PET-OMat-S (machine-learned potential) predicts that rhombohedral Li₇SbO₆ [R3, No. 146] has a unit cell volume (hexagonal axes, 42 atoms) of 399.4 Å³.
PBE+U predicts that monoclinic MoMnCo₂O₈ [C2/m, No. 12] has a unit-cell volume of 591.4 Å³ and a number of atoms in the cell of 48.
r²SCAN predicts that Ba7Nb4MoO20 [P3m1] has a volume of the conventional unit cell of 497.0 Å³ and a number of atoms in the cell of 32.
rev-vdW-DF2 gives TiMoSe2Te2 [P3m1] a cell volume of 283.0 Å³ and a number of atoms in the cell of 12.
r2SCAN+rVV10 gives tetragonal copper magnesium tin sulfide [I-42m, No. 121] a cell volume of 325.9 Å³ and a number of formula units Z of 2.
SevenNet-l3i5 (machine-learned potential) predicts that rhombohedral Al₂W₃Ti₃ [R32, No. 155] has a unit cell volume (hexagonal axes) of 369.7 Å³ and a number of formula units Z of 3.
PET-OMAD-S (machine-learned potential) gives orthorhombic GaIn₂SbAs₂ [Imm2, No. 44] a volume of the conventional unit cell (12 atoms) of 339.0 Å³.
PBEsol predicts that tetragonal Rb₃O₄F [I4/mmm, No. 139] has a volume of the unit cell (16 atoms) of 317.5 Å³ and a volume per atom of 19.85 Å³.